tetragonal rubidium hexabromotellurate, interstitial H atom by r²SCAN+rVV10, against HSE06's band edges => deepest defect level measured from the nearest band edge 0.99 eV, donor level of interstitial hydrogen below the conduction-band minimum 0.99 eV, acceptor level position above Ev 2.09 eV
YBr2F (P6_3/mmc), Se-for-Br substitution by r²SCAN+rVV10, against HSE06's band edges => deepest defect level measured from the nearest band edge 1.97 eV, acceptor level position above Ev 1.97 eV
PbIBr (Pnma), interstitial H by r²SCAN+rVV10, against HSE06's band edges => deepest defect level measured from the nearest band edge 1.26 eV, donor level below the CBM 1.26 eV, acceptor level of interstitial hydrogen above the valence-band maximum 1.99 eV